Computed values

Q: What does r2SCAN meta-GGA give for cubic YPdZnIn (space group F-43m, cubic)?
A: The volume is 19 Å³ per atom.

Q: What does rev-vdW-DF2 give for monoclinic CdTeSe2 (space group C2/m, monoclinic) (remark: doubtful)?
A: The volume is 26 Å³ per atom.

Task: estimate the r2SCAN+D4 result for B2NP (space group P-4m2).
Answer: volume 9 Å³ per atom

Q: What does r2SCAN meta-GGA give for orthorhombic YTiSi (space group Pnma, orthorhombic)?
A: The volume is 21 Å³ per atom.

Q: What does r2SCAN meta-GGA give for monoclinic ordered GaSe0.5S0.5 (space group P2/m, monoclinic)?
A: The volume is 25 Å³ per atom.

Q: What does HSE06+D3(BJ) give for orthorhombic SiTe (space group Cmc2_1, orthorhombic) (biaxially strained by -1% in the (010) plane)?
A: The volume is 26 Å³ per atom.

Q: What does SevenNet-0 (machine-learned potential) give for monoclinic Ba2MgGa2As4 (space group C2/m, monoclinic)?
A: The volume is 26 Å³ per atom.

Task: estimate the r2SCAN+rVV10 result for orthorhombic Ba3InP3 (space group Cmce, orthorhombic).
Answer: volume 32 Å³ per atom